Simulation summary

When conduction-band electrons in ZrBeSi (P6_3/mmc) is calculated with HSE06 with spin–orbit coupling, the peak τ-scaled power factor σS²/τ at 300 K is 15 ×10¹⁰ W/(m K² s), the peak τ-scaled power factor σS²/τ at 600 K is 44 ×10¹⁰ W/(m K² s) and the peak τ-scaled power factor σS²/τ at 900 K is 61 ×10¹⁰ W/(m K² s).